PET-OMat-S (machine-learned potential) predicts that Zr6NiInGa in P-6 has a cell volume V of 187.3 Å³ and a number of atoms in the cell of 9.
r²SCAN predicts that tetragonal CuPd₂F₆ in P4₂/mnm, no. 136 has a cell volume of 238.0 Å³ and a number of atoms in the cell of 18.
PBEsol gives monoclinic Ni₂Pt₂Al in C2/m, no. 12 a volume of the conventional unit cell (Z = 2) of 128.7 Å³ and a volume per atom of 12.87 Å³.
PET-MAD-S 1.6 (machine-learned potential) gives Sc2ZnAl3 in R-3m a unit-cell volume (hexagonal axes, 18 atoms) of 312.2 Å³.
PBEsol predicts that orthorhombic SnSi₃ in Cmcm, no. 63 has a unit-cell volume of 372.1 Å³ and a number of atoms in the cell of 16.
r2SCAN+rVV10 gives orthorhombic ZnGeAs₂ in Pmc2₁, no. 26 a cell volume of 178.1 Å³ and a number of formula units Z of 2.
r²SCAN predicts that monoclinic Lu₂Hf in C2/m, no. 12 has a unit cell volume of 316.1 Å³, a number of atoms in the cell of 12 and a volume per atom of 26.34 Å³.
rev-vdW-DF2 predicts that 1T-HfS₂ has a volume of the unit cell (3 atoms) of 66.30 Å³.
rVV10 predicts that C10H6S2 in P-1 has a volume of the unit cell (36 atoms) of 399.9 Å³.
MACE-MPA-0 (machine-learned potential) gives rhombohedral In₂Al₂PSb₃ in R3m, no. 160 a unit-cell volume (hexagonal axes) of 719.6 Å³, a number of formula units Z of 3 and a volume per atom of 29.98 Å³.
LDA predicts that RbAg2SbS4 in P3221 has a volume of the unit cell of 596.6 Å³ and a number of formula units Z of 3.
r2SCANh+SOC predicts that monoclinic Cd₂HgSe₂Te in Cm, no. 8 has a cell volume of 737.9 Å³ and a number of atoms in the cell of 24.
r²SCAN gives SmAgAs2 in Pnma a unit cell volume (16 atoms) of 341.3 Å³.
r2SCAN+rVV10 predicts that tetragonal ZnIn₂SnP₄ in I4̄2m, no. 121 has a cell volume V (Z = 2) of 382.4 Å³ and a volume per atom of 23.90 Å³.
r²SCAN gives triclinic SrAuSnF₇ in P1, no. 1 a cell volume of 979.2 Å³ and a number of formula units Z of 6.
r²SCAN gives hexagonal LaSi₂ in P6/mmm, no. 191 a conventional cell volume of 65.10 Å³ and a number of atoms in the cell of 3.
HSE06 predicts that orthorhombic Co₃Al₂B₂ in Cmmm, no. 65 has a cell volume V of 132.3 Å³ and a number of formula units Z of 2.
r²SCAN gives triclinic Na₄ZnO₃ in P1̄, no. 2 a volume of the conventional unit cell (Z = 2) of 227.5 Å³.
MACE-MPA-0 (machine-learned potential) gives trigonal GeSn₂C₃ in P3m1, no. 156 a cell volume (12 atoms) of 178.1 Å³.
r2SCAN+rVV10 gives hexagonal Mg₃BiN in P6₃/mmc, no. 194 a unit cell volume of 186.5 Å³ and a number of atoms in the cell of 10.
r2SCAN+rVV10 predicts that monoclinic BaSrAu in C2/m, no. 12 has a unit-cell volume (Z = 4) of 541.1 Å³.
r2SCAN+D3(BJ)-ATM predicts that C4H6N4O3Se2 in P-1 has a unit cell volume (Z = 2) of 425.6 Å³.
r²SCAN predicts that YbWF6 in Fm-3m has a volume of the unit cell (Z = 4) of 600.0 Å³.
PBEsol predicts that Sn2STe in P4/mmm has a volume of the unit cell (4 atoms) of 110.8 Å³.
r²SCAN predicts that hexagonal LiSnP in P6₃mc, no. 186 has a cell volume of 135.4 Å³ and a number of atoms in the cell of 6.
HSE06 predicts that orthorhombic GaB₂Sb₃ in Imm2, no. 44 has a cell volume (12 atoms) of 252.7 Å³ and a volume per atom of 21.06 Å³.
PBE gives cubic RbBF₄ in F4̄3m, no. 216 a unit cell volume of 436.6 Å³, a number of formula units Z of 4 and a volume per atom of 18.19 Å³.
rVV10 gives GeBiSe3 in P-31m a unit cell volume (Z = 2) of 288.0 Å³ and a volume per atom of 28.80 Å³.
PET-OMat-S (machine-learned potential) predicts that monoclinic HfZr₃Se₈ in C2/m, no. 12 has a volume of the unit cell (24 atoms) of 537.2 Å³.
LDA gives Zr2AlN in R-3m a unit cell volume (hexagonal axes) of 188.3 Å³ and a number of atoms in the cell of 12.
r2SCAN+U+rVV10 predicts that Fe(NH3)2C2O4 in C2/c has a conventional cell volume of 613.2 Å³ and a number of formula units Z of 4.
r2SCAN+rVV10 predicts that monoclinic C₈H₁₁N₉O₅ in P2₁/m, no. 11 has a unit-cell volume of 638.2 Å³ and a number of formula units Z of 2.